Simulation summary

HSE06 run on Sr2CN2F2 (P-3m1) finished: unit cell volume (Z = 1) = 118.9 Å³
PBEsol run on Ga5AlN2As4 (Cm) finished: cell volume = 438.3 Å³, number of atoms in the cell = 24
PET-OMAD-S (machine-learned potential) run on Zn2TeSe (Cm, #8) finished: volume of the unit cell = 401.3 Å³, number of atoms in the cell = 16
PET-OMat-S (machine-learned potential) run on BaAl2 (Fd-3m) finished: unit cell volume = 622.9 Å³, number of atoms in the cell = 24, volume per atom = 25.95 Å³
PBE+D3 run on thiospinel V2CuS4 finished: volume of the unit cell (56 atoms) = 911.7 Å³
PBEsol run on RuCoAl2 (I4/mmm) finished: volume of the conventional unit cell (16 atoms) = 197.8 Å³
rVV10 run on SnSTe (R-3m, #166) finished: conventional cell volume (hexagonal axes) = 497.8 Å³, number of formula units Z = 6
r2SCAN+rVV10 run on SnIn2GeBr6 (P4mm, #99) finished: cell volume V (10 atoms) = 359.8 Å³